Simulation summary

BiMgO₃ [R3] / r²SCAN / bulk modulus 123 GPa